DFT results

Na₃AsS₃ (space group R3c, no. 161) by r2SCAN+rVV10 -> net spin moment 0.00 μB/atom
YSbF6 (space group Pm) by DFT-r2SCAN -> net spin moment 0.00 μB/atom
MgRhF₇ (space group Imma, no. 74) by DFT-r2SCAN -> net spin moment 0.00 μB/atom
BaMo(PO4)2 (space group C2/m) by DFT-r2SCAN -> net spin moment 0.00 μB/atom
PdCuSn (space group F-43m, no. 216) by DFT-r2SCAN -> net spin moment 0.00 μB/atom
Zr₃Fe₂H₈ (space group Cmmm, no. 65) by DFT-r2SCAN -> net spin moment 0.00 μB/atom
Sc₂MgOs (space group P4/mmm, no. 123) by DFT-r2SCAN -> net spin moment 0.00 μB/atom
Tl₃BiCl₆ (space group P2₁/c, no. 14) by r2SCAN+rVV10 -> net spin moment 0.00 μB/atom
MnTiO₃-I by DFT-r2SCAN -> net spin moment 0.00 μB/atom
Ba2PtH6 (space group I4/mmm) by DFT-r2SCAN -> net spin moment 0.00 μB/atom
SrLaScO₄ (space group Cmc2₁, no. 36) by DFT-r2SCAN -> net spin moment 0.00 μB/atom
Sr₅AuBi₃ (space group P6₃/mcm, no. 193) by DFT-r2SCAN -> net spin moment 0.00 μB/atom
Cs₂CrSnCl₆ (space group I4/mmm, no. 139) by DFT-r2SCAN -> net spin moment 0.40 μB/atom
NpGeS (space group Pmmn, no. 59) by DFT-r2SCAN (remark: the magnetic order is undecided) -> net spin moment 0.00 μB/atom
La₅Co₁₉ (space group R-3m, no. 166) by DFT-r2SCAN -> net spin moment 1.12 μB/atom
LuZn₂PS₂ (space group P6₃mc, no. 186) by r2SCAN+rVV10 -> net spin moment 0.00 μB/atom
FeVSiO5 (space group C2/c) by DFT-r2SCAN -> net spin moment 0.38 μB/atom
ZnPtS₂ (space group P4₂/mmc, no. 131) by DFT-r2SCAN -> net spin moment 0.00 μB/atom
Zr₃Ir (space group Pm-3n, no. 223) by DFT-r2SCAN -> net spin moment 0.00 μB/atom
Li3Bi (space group Pm-3n) by DFT-r2SCAN -> net spin moment 0.00 μB/atom
SeO₂ (space group Cccm, no. 66) by r2SCAN+rVV10 -> net spin moment 0.00 μB/atom
ZrMoRu₂As₂ (space group P2₁/m, no. 11) by DFT-PBEsol -> net spin moment 0.00 μB/atom
Ti₆N (space group P-31c, no. 163) by DFT-r2SCAN -> net spin moment 0.00 μB/atom
Na₂AgBr₃ (space group P4/nmm, no. 129) by optB86b-vdW -> net spin moment 0.00 μB/atom
HfVSi (space group P4/nmm) by DFT-PBE -> net spin moment 0.00 μB/atom
Pt3CdGa2 (space group P4/mmm) by DFT-r2SCAN -> net spin moment 0.00 μB/atom
UIn₅ (space group Cmmm, no. 65) by DFT-r2SCAN -> net spin moment 0.00 μB/atom
Na₃ScF₆ (space group Fm-3m, no. 225) by r2SCAN+rVV10 -> net spin moment 0.00 μB/atom
RbNa₂TbCl₆ (space group R3, no. 146) by DFT-PBEsol (remark: 4f moments left out) -> net spin moment 0.00 μB/atom
TlMgSiTe₃ (space group P-31m, no. 162) by r2SCAN+rVV10 -> net spin moment 0.00 μB/atom
BaAg2TiS4 (space group I-42m) by DFT-r2SCAN -> net spin moment 0.00 μB/atom
Cu₆CrO₈Br (space group Fm-3m, no. 225) by DFT-r2SCAN -> net spin moment 0.19 μB/atom